Calculated properties

Calculations on Ge₅C [P6̄m2] with PET-OMAD-S (machine-learned potential) yield a unit cell volume of 227.1 Å³ and a number of atoms in the cell of 12. Calculations on LiBe₂BS₄ [Pc] with r2SCAN yield a cell volume of 234.2 Å³ and a number of atoms in the cell of 16. With r2SCAN+rVV10, we obtain for Li₂GeBr₄ [Pnma] a unit-cell volume (28 atoms) of 720.4 Å³. With r2SCAN+D3(BJ), we obtain for In₃GaTe₂SeS [Cm] a unit cell volume of 491.1 Å³, a number of atoms in the cell of 16 and a volume per atom of 30.69 Å³. Calculations on paraelectric SbSI [Pnma] with r2SCAN+rVV10 yield a cell volume V (Z = 4) of 360.8 Å³. With r2SCAN, we obtain for Pb₅SiC₂ [R3m] a unit cell volume (hexagonal axes, 24 atoms) of 616.7 Å³. Calculations on B₃As₂Sb [P3m1] with PBEsol yield a conventional cell volume (6 atoms) of 89.92 Å³. With PBE, we obtain for LaYSc2O6 [P21/m] a volume of the unit cell (20 atoms) of 260.8 Å³ and a volume per atom of 13.04 Å³. With r2SCAN+rVV10, we obtain for Tl₃Ce₂PrS₆ [C2/m] a volume of the conventional unit cell of 674.9 Å³, a number of formula units Z of 2 and a volume per atom of 28.12 Å³. With r2SCAN, we obtain for Cu₂Al₃ [P3̄m1] a cell volume V (Z = 1) of 72.71 Å³. Calculations on Mg3N2 [C2/m] with r2SCAN yield a cell volume V of 247.4 Å³, a number of atoms in the cell of 20 and a volume per atom of 12.37 Å³. Calculations on Co₈PdPtNi₄ [Pm] with PET-OMat-S (machine-learned potential) yield a volume of the unit cell of 163.6 Å³ and a number of formula units Z of 1.